Calculated properties

## tetragonal RuZn [P4/nmm]
linear response in r2SCAN results
EPC constant λ calculated with r2SCAN: 0.39

## cubic rhodium dihydride (RhH2) [Fm-3m]
linear response in r2SCAN results
EPC constant λ calculated with r2SCAN: 0.37

## CrB-type strontium monosilicide [Cmcm]
linear response in r2SCAN results
EPC constant λ calculated with r2SCAN: 0.18

## Rb2Nb4O5F2 [I4/mmm]
linear response in r2SCAN results
EPC constant λ calculated with r2SCAN: 0.22